DFT results

| formula | symmetry | functional | size of the spin moment per neptunium atom with spin-orbit interaction included [Bohr magnetons] |
|---|---|---|---|
| Tl2CeNpO6 | Fm-3m | r²SCAN+U | 0.99 |